First-principles data

Q: What does r²SCAN give for a neutral Fe vacancy defect in Ta2FeB2 (space group P4/mbm) (30-atom cell, from the pure elements) (remark: doubtful: it includes the strain energy of another functional's geometry)?
A: The E_f is 2.13 eV.